orthorhombic Pt2GeSi (Pmc21) was studied in PET-OMAD-S (machine-learned potential), where its cell volume (8 atoms) equals 124.1 Å³ and its volume per atom equals 15.52 Å³.
Within r2SCAN, Y2Sc2As3S (Cmmm) is found to have a volume of the conventional unit cell (Z = 2) of 353.3 Å³.
inverse perovskite Sc3InC was studied in LDA, where its conventional cell volume equals 88.38 Å³ and its number of atoms in the cell equals 5.
1T-vanadium diselenide was studied in r²SCAN+rVV10, where its volume of the conventional unit cell equals 61.59 Å³ and its number of atoms in the cell equals 3.
Within EAM (force field), WMo (Cmme) is found to have a cell volume V of 126.2 Å³ and a number of formula units Z of 4.
monoclinic Cd2Sn2GeO8 (C2/m) was studied in r2SCAN, where its volume of the conventional unit cell (Z = 2) equals 356.6 Å³.
Within PET-MAD-S 1.6 (machine-learned potential), Ag2Al3 (R-3m) is found to have a unit-cell volume (hexagonal axes, 15 atoms) of 245.6 Å³ and a volume per atom of 16.37 Å³.
Within r²SCAN+U, Li7Mn3O3F7 (P4/mmm) is found to have a cell volume V of 186.0 Å³, a number of atoms in the cell of 20 and a volume per atom of 9.300 Å³.
trigonal Mn2UO6 (P-31m) was studied in r²SCAN+U, where its unit cell volume (9 atoms) equals 102.4 Å³.
CSi3O8 (R3m) was studied in PBEsol, where its unit cell volume (hexagonal axes) equals 545.9 Å³ and its number of formula units Z equals 3.
rhombohedral LiVC2O6 (R-3) was studied in r2SCAN, where its unit-cell volume (hexagonal axes, Z = 3) equals 275.4 Å³ and its volume per atom equals 9.179 Å³.
Within r2SCAN, PtCu4Au3 (I4/mmm) is found to have a unit-cell volume of 227.4 Å³ and a number of atoms in the cell of 16.
Within PW91, rock salt sodium iodide is found to have a unit-cell volume of 277.8 Å³ and a number of atoms in the cell of 8.
Within PBEsol, Ra2TeF2 (I4/mmm) is found to have a cell volume of 280.4 Å³ and a number of atoms in the cell of 10.
tetragonal InAlGe2 (P4/mmm) was studied in HSE06 (remark: doubtful: it relaxed to a cell whose proportions differ from the given one's by over 8%), where its unit cell volume equals 82.39 Å³ and its number of atoms in the cell equals 4.
Within r2SCAN, Hf2ZnN (R-3m) is found to have a unit-cell volume (hexagonal axes) of 184.5 Å³ and a number of atoms in the cell of 12.